G0W0@r²SCAN (with r²SCAN's spin-orbit coupling added) gives cubic pyrochlore bismuth pyrotitanate a calculated min. direct gap (G0W0, incl. SOC) of 3.60 eV and a calculated direct QP gap minus fundamental QP gap (G_0W_0, SOC included) of 0.00 eV.
G0W0@r²SCAN (with r²SCAN's spin-orbit coupling added) gives ScRh(BO3)2 (R-3) a calculated min. direct gap (G0W0, incl. SOC) of 4.05 eV and a calculated direct QP gap minus fundamental QP gap (G_0W_0, SOC included) of 0.12 eV.
G0W0@r²SCAN (with r²SCAN's spin-orbit coupling added) predicts that triclinic Bi7SbO12 (P1) has a calculated min. direct gap (G0W0, incl. SOC) of 2.70 eV and a calculated direct QP gap minus fundamental QP gap (G_0W_0, SOC included) of 0.03 eV.
G0W0@r²SCAN (with r²SCAN's spin-orbit coupling added) predicts that trigonal tellurium disulfide (P-3m1) has a calculated min. direct gap (G0W0, incl. SOC) of 0.47 eV and a calculated direct QP gap minus fundamental QP gap (G_0W_0, SOC included) of 0.03 eV.
G0W0@r²SCAN (with r²SCAN's spin-orbit coupling added) gives monoclinic Y2O2(O2) (P21/c) a calculated min. direct gap (G0W0, incl. SOC) of 6.56 eV and a calculated direct QP gap minus fundamental QP gap (G_0W_0, SOC included) of 0.16 eV.
G0W0@r²SCAN (with r²SCAN's spin-orbit coupling added) predicts that orthorhombic RuSi2 (ruthenium silicide) (Cmce) has a calculated min. direct gap (G0W0, incl. SOC) of 1.02 eV and a calculated direct QP gap minus fundamental QP gap (G_0W_0, SOC included) of 0.00 eV.
G0W0@r²SCAN (with r²SCAN's spin-orbit coupling added) gives rhombohedral Ca4PdO6 (calcium palladium oxide) (R-3c) a calculated min. direct gap (G0W0, incl. SOC) of 3.97 eV and a calculated direct QP gap minus fundamental QP gap (G_0W_0, SOC included) of 0.00 eV.